DFT results

When chromous orthosilicate (Cr2SiO4) (space group Fddd, no. 70) (temperature: 600) is calculated with Boltzmann equation in the hybrid HSE06, the mean relative phonon linewidth at 600 K (BTE, HSE06) is 3.06 % and the off-diagonal share of the lattice thermal conductivity at 600 K in an HSE06 BTE calculation is 10.25 %.